Computed values

LDA predicts that YMnO$_3$ (P6$_3$cm) has a unit cell volume of 350.1 Å³, a number of atoms in the cell of 30 and a volume per atom of 11.67 Å³. r2SCAN gives Ti$_3$VC$_2$P$_2$ (P3m1) a volume of the unit cell (8 atoms) of 97.20 Å³ and a volume per atom of 12.15 Å³. r2SCAN+rVV10 gives Sr$_2$Fe$_2$OS$_2$F$_2$ (I4/mmm) a unit cell volume of 287.0 Å³ and a number of formula units Z of 2. PBEsol predicts that ScBN2 (P3m1) has a unit cell volume of 39.97 Å³, a number of formula units Z of 1 and a volume per atom of 9.992 Å³. r2SCAN gives LuMnSi$_2$ (C2/m) a cell volume of 266.2 Å³ and a number of formula units Z of 4. r2SCAN gives LiLaHfZrO6 (I-4) a conventional cell volume of 264.0 Å³ and a number of formula units Z of 2. PET-OMat-S+D3(BJ) (machine-learned potential) gives PuBr3-type NdBr$_3$ a unit cell volume of 475.8 Å³ and a number of atoms in the cell of 16. LAK gives Ti$_3$Mo$_2$ (R$\bar{3}$m) a cell volume V (hexagonal axes, Z = 3) of 254.8 Å³. PBEsol gives TaNiGa (P$\bar{6}$2m) a cell volume (9 atoms) of 125.1 Å³. LDA predicts that Hf2ZrCN2 (Imm2) has a conventional cell volume (Z = 2) of 139.2 Å³ and a volume per atom of 11.60 Å³. PET-MAD-S 1.6 (machine-learned potential) gives CdHg$_2$S$_2$Se (Cmc2$_1$) a volume of the conventional unit cell (24 atoms) of 648.5 Å³. PBEsol gives Zn3Ag (P-6m2) a volume of the conventional unit cell of 58.89 Å³ and a number of formula units Z of 1. PBEsol predicts that VCo (Pm-3m) has a unit cell volume of 23.31 Å³, a number of atoms in the cell of 2 and a volume per atom of 11.65 Å³. MACE-MPA-0 (machine-learned potential) predicts that NiAuAgIn$_2$ (P3m1) has a unit-cell volume of 98.97 Å³ and a number of formula units Z of 1. HSE06 gives K$_3$NbS$_4$ (I$\bar{4}$3m) a cell volume (16 atoms) of 476.2 Å³ and a volume per atom of 29.76 Å³. r2SCAN predicts that AlTiBO$_5$ (P2$_1$) has a conventional cell volume (Z = 2) of 143.0 Å³ and a volume per atom of 8.940 Å³. r2SCAN gives LaN (Pm-3m) a cell volume V of 31.74 Å³ and a number of atoms in the cell of 2. r2SCAN gives Mg3RuO5 (Cmme) a conventional cell volume of 1515 Å³, a number of atoms in the cell of 144 and a volume per atom of 10.52 Å³. r2SCAN predicts that SrMgSi$_2$F$_{12}$ (P$\bar{3}$) has a unit cell volume of 193.0 Å³ and a number of atoms in the cell of 16. r2SCAN+rVV10 predicts that YOBr (P4/nmm) has a cell volume V of 120.7 Å³ and a number of formula units Z of 2. r2SCAN gives BaCa$_3$Os$_6$Si$_6$ (P4mm) a cell volume (16 atoms) of 315.5 Å³. r2SCAN+rVV10 predicts that LaBi$_3$O$_4$Br$_4$ (Amm2) has a volume of the conventional unit cell (24 atoms) of 505.0 Å³ and a volume per atom of 21.04 Å³. PBEsol gives PdSbTe (P2$_1$3) a unit cell volume (12 atoms) of 278.5 Å³ and a volume per atom of 23.21 Å³. r2SCAN gives Na$_2$SrMg(PO$_4$)$_2$ (P2$_1$/c) a unit cell volume of 647.4 Å³, a number of formula units Z of 4 and a volume per atom of 11.56 Å³. PBEsol predicts that In$_2$PAs (P$\bar{4}$m2) has a cell volume of 107.1 Å³ and a number of formula units Z of 1. r2SCAN gives ScHf3C3N (I4mm) a volume of the unit cell of 196.2 Å³, a number of formula units Z of 2 and a volume per atom of 12.26 Å³. PBEsol predicts that Ti$_4$Ni$_3$Cu (Pmmm) has a conventional cell volume (8 atoms) of 106.5 Å³. PBE predicts that MoSi2-type Hf$_2$Cu (I4/mmm) has a cell volume V of 113.2 Å³ and a number of formula units Z of 2. r2SCAN predicts that NaYIrO$_4$ (Amm2) has a volume of the conventional unit cell (42 atoms) of 487.2 Å³. PBEsol gives NbPd$_2$ (C2/m) a unit-cell volume of 91.50 Å³ and a number of atoms in the cell of 6. PBEsol gives In$_4$Ga$_3$P$_7$ (R3m) a unit cell volume (hexagonal axes, Z = 3) of 970.4 Å³. HISS+SOC gives CaCdF$_4$ (P4/mmm) a unit cell volume (Z = 1) of 79.54 Å³ and a volume per atom of 13.26 Å³.